Crystal	Space group	Theory	Result
CaAu4In	No. 63	r2SCAN meta-GGA	energy above hull 44 meV/atom; cohesive energy 3.51 eV/atom; states at Fermi level 0.31 per eV per atom; unenhanced Sommerfeld coefficient 4.32 mJ/(mol K²); density 12.48 g/cm³; formation energy with spin-orbit coupling -0.478 eV/atom
Ca4Cu3Si	No. 25	r2SCAN meta-GGA	energy above hull 46 meV/atom; cohesive energy 3.31 eV/atom; states at Fermi level 0.50 per eV per atom; unenhanced Sommerfeld coefficient 9.44 mJ/(mol K²); density 3.28 g/cm³
Ca6Ir2Au	No. 71	r2SCAN meta-GGA	energy above hull 48 meV/atom; cohesive energy 3.78 eV/atom; states at Fermi level 0.42 per eV per atom; unenhanced Sommerfeld coefficient 8.82 mJ/(mol K²); density 5.60 g/cm³; formation energy with spin-orbit coupling -0.413 eV/atom
YScMo2	No. 99	r2SCAN meta-GGA	energy above hull 113 meV/atom; cohesive energy 4.74 eV/atom; states at Fermi level 0.87 per eV per atom; unenhanced Sommerfeld coefficient 8.20 mJ/(mol K²); density 6.38 g/cm³
CaYAgSn	F-43m	r2SCAN meta-GGA	energy above hull 50 meV/atom; cohesive energy 3.67 eV/atom; states at Fermi level 0.39 per eV per atom; unenhanced Sommerfeld coefficient 3.68 mJ/(mol K²); density 5.75 g/cm³; formation energy with spin-orbit coupling -0.591 eV/atom
Zr2FeRh	No. 123	r2SCAN meta-GGA	energy above hull 69 meV/atom; cohesive energy 5.82 eV/atom; states at Fermi level 0.62 per eV per atom; unenhanced Sommerfeld coefficient 5.84 mJ/(mol K²); density 8.28 g/cm³
ScNi5P2	No. 71	r2SCAN meta-GGA	energy above hull 38 meV/atom; cohesive energy 4.97 eV/atom; states at Fermi level 0.65 per eV per atom; unenhanced Sommerfeld coefficient 12.32 mJ/(mol K²); density 6.85 g/cm³
VFeRuGa	No. 216	r2SCAN meta-GGA	energy above hull 57 meV/atom; cohesive energy 4.93 eV/atom; states at Fermi level 0.08 per eV per atom; unenhanced Sommerfeld coefficient 0.80 mJ/(mol K²); density 9.20 g/cm³
Na2SnBr5	Cmcm	r2SCAN+rVV10	energy above hull 94 meV/atom; cohesive energy 2.84 eV/atom; states at Fermi level 0.23 per eV per atom; unenhanced Sommerfeld coefficient 4.40 mJ/(mol K²); density 3.54 g/cm³; formation energy with spin-orbit coupling -1.197 eV/atom
Y4CoZn3	No. 123	r2SCAN meta-GGA	energy above hull 0.0 meV/atom; cohesive energy 3.53 eV/atom; states at Fermi level 0.71 per eV per atom; unenhanced Sommerfeld coefficient 13.28 mJ/(mol K²); density 5.79 g/cm³
LaVOTe2	No. 12	r2SCAN meta-GGA	energy above hull 58 meV/atom; cohesive energy 5.08 eV/atom; states at Fermi level 0.38 per eV per atom; unenhanced Sommerfeld coefficient 4.50 mJ/(mol K²); density 6.64 g/cm³; formation energy with spin-orbit coupling -1.879 eV/atom
Ba2AsSe4	No. 11	r2SCAN+rVV10	energy above hull 71 meV/atom; cohesive energy 4.03 eV/atom; states at Fermi level 0.36 per eV per atom; unenhanced Sommerfeld coefficient 5.88 mJ/(mol K²); density 5.24 g/cm³
Ca5(AsO4)3(O2)	No. 176	r2SCAN meta-GGA	energy above hull 0.0 meV/atom; cohesive energy 5.04 eV/atom; states at Fermi level 0.05 per eV per atom; unenhanced Sommerfeld coefficient 2.6 mJ/(mol K²); density 3.73 g/cm³
Zn2SnSb3	No. 9	r2SCAN+rVV10	energy above hull 44 meV/atom; cohesive energy 2.57 eV/atom; states at Fermi level 0.39 per eV per atom; unenhanced Sommerfeld coefficient 5.46 mJ/(mol K²); density 5.75 g/cm³; formation energy with spin-orbit coupling -0.032 eV/atom
LuPt2Cu3	No. 160	r2SCAN meta-GGA	energy above hull 33 meV/atom; cohesive energy 5.15 eV/atom; states at Fermi level 0.30 per eV per atom; unenhanced Sommerfeld coefficient 4.26 mJ/(mol K²); density 14.09 g/cm³; formation energy with spin-orbit coupling -0.570 eV/atom
Y3PdZn3Ge2	No. 189	r2SCAN meta-GGA	energy above hull 0.0 meV/atom; cohesive energy 3.99 eV/atom; states at Fermi level 0.36 per eV per atom; unenhanced Sommerfeld coefficient 7.65 mJ/(mol K²); density 6.74 g/cm³
Ac4BCl5	Immm	r2SCAN+rVV10	energy above hull 132 meV/atom; cohesive energy 4.74 eV/atom; states at Fermi level 0.41 per eV per atom; unenhanced Sommerfeld coefficient 9.7 mJ/(mol K²); density 5.93 g/cm³; formation energy with spin-orbit coupling -1.912 eV/atom
EuNb8O14	Pbam	r2SCAN meta-GGA	energy above hull 0.0 meV/atom; cohesive energy 6.82 eV/atom; states at Fermi level 0.18 per eV per atom; unenhanced Sommerfeld coefficient 9.7 mJ/(mol K²); density 6.58 g/cm³
TmCo3P2	No. 59	r2SCAN meta-GGA	energy above hull 1 meV/atom; states at Fermi level 0.43 per eV per atom; unenhanced Sommerfeld coefficient 6.06 mJ/(mol K²); density 8.92 g/cm³; net moment without 4f moments 1.08 μB per formula unit
PdAu2Sb4	C2/m	r2SCAN meta-GGA	energy above hull 34 meV/atom; cohesive energy 3.16 eV/atom; states at Fermi level 0.48 per eV per atom; unenhanced Sommerfeld coefficient 7.91 mJ/(mol K²); density 9.90 g/cm³; formation energy with spin-orbit coupling -0.150 eV/atom
BaSi6	No. 63	r2SCAN meta-GGA	energy above hull 104 meV/atom; cohesive energy 4.38 eV/atom; states at Fermi level 0.34 per eV per atom; unenhanced Sommerfeld coefficient 5.60 mJ/(mol K²); density 3.62 g/cm³
Y7Te	No. 63	r2SCAN meta-GGA	energy above hull 20 meV/atom; cohesive energy 4.26 eV/atom; states at Fermi level 0.72 per eV per atom; unenhanced Sommerfeld coefficient 13.52 mJ/(mol K²); density 4.90 g/cm³; formation energy with spin-orbit coupling -0.374 eV/atom
Ba3InGe	No. 69	r2SCAN meta-GGA	energy above hull 64 meV/atom; cohesive energy 3.03 eV/atom; states at Fermi level 0.57 per eV per atom; unenhanced Sommerfeld coefficient 6.70 mJ/(mol K²); density 5.06 g/cm³
Ti3VNi12	No. 123	r2SCAN meta-GGA	energy above hull 34 meV/atom; cohesive energy 5.03 eV/atom; states at Fermi level 0.27 per eV per atom; unenhanced Sommerfeld coefficient 10.2 mJ/(mol K²); density 8.25 g/cm³